DFT results

| Crystal | Symmetry | Case | Method | Remark | Result |
|---|---|---|---|---|---|
| 4H-SnS2 | - | S_Sn defect, in the growth that favours it most | r2SCAN+rVV10 with HSE06 band edges | further charges may be stable | formation energy with Fermi level in mid gap 1.77 eV |
| GaSrSiH | P3m1 | +2.4% biaxial strain in the (10-10) plane | PBEsol+D3 | - | energy relative to the unstrained cell 6.983 meV/atom; mean in-plane stress, positive in tension 2.480 GPa |
| PdCa4O6 | R-3c | Ca 2p photoelectron line, reference: calcium, in space group 225 | r2SCAN meta-GGA | - | binding energy from the valence band top 344.21 eV; binding energy shift -1.99 eV; initial state part of the shift -4.31 eV; screening part of the shift 2.32 eV |
| P63/mmc MoS2(0001) on Fd-3m Si(100) | - | - | r2SCAN+rVV10 with HSE06 band edges | - | valence offset (film less substrate) -0.229 eV; conduction offset (film less substrate) 0.101 eV |
| AlGaZrMg | Pmmm | - | r2SCAN meta-GGA | - | resistivity times mean free path along worst axis 18.6 ×10⁻¹⁶ Ω m² |
| Ta3Au | P4/mmm | - | PET-OMAD-S (machine-learned potential) | - | elastic constant C44 81.64 GPa; Poisson's ratio (Hill average) 0.369; longitudinal speed of sound in a polycrystal 3.911 km/s; transverse speed of sound in a polycrystal 1.780 km/s; elastic Debye temperature 230.6 K |
| Sr12As6N | R-3 | - | r2SCAN+rVV10 | - | energy above hull 89 meV/atom; cohesive energy 3.57 eV/atom; density 3.94 g/cm³ |
| PdV4Ta4 | Cm | - | PET-OMat-S (machine-learned potential) | - | shear modulus (Hill average) 49.03 GPa; Young's modulus (Hill average) 135.0 GPa; highest zone-centre vibration of the computed cell 250.6 cm⁻¹; energy of mixing from Ta8Pd and V8Pd in the I4/mmm structure 35.87 meV/atom; Poisson's ratio (Hill average) 0.377; longitudinal speed of sound in a polycrystal 4.538 km/s |
| MnCmSe3 | Cmcm | - | HSE06 hybrid DFT | - | calculated gap of one spin 1.62 eV |
| Zn2NiCe | Cmcm | - | r2SCAN meta-GGA | - | formation energy -0.40 eV per atom |
| Sn2In2Au3 | C2/m | - | r2SCAN meta-GGA | - | colour CIELAB (L*) 90; colour CIELAB (a*) 1; colour CIELAB (b*) 2; colour CIELAB (C*) 2 |
| Fe2SrC2 | I4/mmm | - | r2SCAN+SOC | - | orbital moments (spins along c, Fe) 0.014 μB |
| ScCuCaTeSe2 | Cmcm | - | r2SCAN meta-GGA | - | mean electron effective mass 0.87 electron masses |
| Zn2Ti3O8 | C2/m | electrons | r2SCAN+SOC | - | Seebeck coefficient at 300 K (doping 1e+18 per cm³) -570 μV/K; Seebeck coefficient at 300 K (doping 1e+19 per cm³) -372 μV/K; Seebeck coefficient at 300 K (doping 1e+20 per cm³) -188 μV/K; Seebeck coefficient at 300 K (doping 1e+21 per cm³) -68 μV/K |
| WY3B7 | Cmcm | holes | r2SCAN+SOC | The undoped crystal's own electrons and holes change the coefficient by 10 μV/K or more up to 10²¹ per cm³ at 300 K, up to 10²¹ at 600 K and up to 10²¹ at 900 K, and the second set's often at heavier doping and lower temperature too. Those values, of which some even have their sign reversed, hang on the overlap, and on giving electrons and holes the same relaxation time. r2SCAN can close a real gap. HSE06 gives these bands no gap | Seebeck coefficient at 900 K (doping 1e+18 per cm³) -6 μV/K; Seebeck coefficient at 900 K (doping 1e+19 per cm³) -6 μV/K; Seebeck coefficient at 900 K (doping 1e+20 per cm³) -3 μV/K; Seebeck coefficient at 900 K (doping 1e+21 per cm³) 23 μV/K |
| BaP10 | Cmc21 | O_P defect, site 4a at 0 0.19 0.58 | r2SCAN with HSE06 band edges | - | emission width at 300 K (electron capture at charge 0) 0.27 eV |
| Li3WP2O8 | C2/m | - | HSE06 hybrid DFT | - | calculated least direct gap 3.67 eV |
| In2S3 | I41/amd | - | r2SCAN+SOC | - | undoped Seebeck coefficient (a, 900 K) -624 μV/K; undoped Seebeck coefficient (c, 900 K) -784 μV/K |
| Fe10O11F9 | P1 | - | r2SCAN+U shifted to the HSE06 gap | - | calculated onset above band gap 0.03 eV; onset of direct absorption at 10 per μm 1.03 eV; direct absorption at 589 nm 4.9 per μm; efficiency of an ideal solar cell 0.5 μm thick by direct absorption 30.4 % |
| MnSb2H4F16 | P-1 | - | r2SCAN+U+rVV10 | - | site moments (Mn) 4.27 μB |
| Cd5PbTe6 | R3 | - | DFT-LDA | - | calculated band gap 0.35 eV |
| RhY3Si3 | C2/m | - | r2SCAN meta-GGA | - | electrons per atom (filled shells, Y 4d) 2.1; band centre from the Fermi level (filled shells, Y 4d) -2.20 eV; electrons per atom (filled shells, Rh 4d) 8.4; band centre from the Fermi level (filled shells, Rh 4d) -3.01 eV; electrons per atom (filled shells, Si 3p) 2.9; band centre from the Fermi level (filled shells, Si 3p) -2.93 eV |
| Zn7NiLa8C8 | Cm | - | r2SCAN meta-GGA | - | density 5.97 g/cm³; energy above competing phases 43 meV/atom; cohesive energy 4.79 eV/atom; states at Fermi level 0.78 per eV per atom |
| CoHf6Si2 | P-62m | - | r2SCAN meta-GGA | - | mean Bader charge (Hf) 1.00 e; mean Bader charge (Co) -2.16 e; mean Bader charge (Si) -1.94 e |
| Zn2BO4H | P21 | holes | r2SCAN+SOC | - | Seebeck coefficient at 600 K (doping 1e+18 per cm³) 793 μV/K; Seebeck coefficient at 600 K (doping 1e+19 per cm³) 595 μV/K; Seebeck coefficient at 600 K (doping 1e+20 per cm³) 397 μV/K; Seebeck coefficient at 600 K (doping 1e+21 per cm³) 198 μV/K |
| half-Heusler CoNbSb | - | - | r2SCAN+rVV10 | - | volume 17.4 Å³ per atom |
| hexagonal GeO2 | - | F_O-Hf_Ge pair | PBE0 | F_O–Hf_Ge(-1) has rearranged away from the named sites | transition level above valence band (+1/-1) 4.65 eV |
| fluorite CaF2 | - | Y_Ca-Y_Ca pair | HSE06 hybrid DFT | the host may rearrange around Y_Ca–Y_Ca(-1); the host may rearrange around Y_Ca(-1) | binding energy (positive if they attract) (Y_Ca(-1) + Y_Ca(0) → Y_Ca–Y_Ca(-1)) 1.13 eV |
| HgInSeBr | P3m1 | - | r2SCAN+rVV10 | - | mean electron effective mass 0.18 electron masses |
| Pr4As3 | I-43d | - | r2SCAN+rVV10 | - | states at the Fermi level 0.96 per eV per atom |
| Mo3Ni2O8 | P63mc | - | r2SCAN+U | - | hydrostatic bulk modulus 189 GPa |
| HfSiO4 | I41/amd | V_Hf-V_O pair | HSE06 hybrid DFT | the host may rearrange around v_Hf–v_O(+2) | net spin moment (charge +2) 0 μB |